Simulation summary

HfZrO4 (Pc), Al on Zr's site next to Ga on Hf's site, an ordered alloy
functional: PBE0
remark: the host may rearrange around Al_Zr–Ga_Hf(0)
association energy (> 0 is attractive) for ($\mathrm{Al_{Zr}}$-$\mathrm{Ga_{Hf}}$) (q = 0) formed from $\mathrm{Al_{Zr}}$ (q = 0) + $\mathrm{Ga_{Hf}}$ (q = 0): 1.04 eV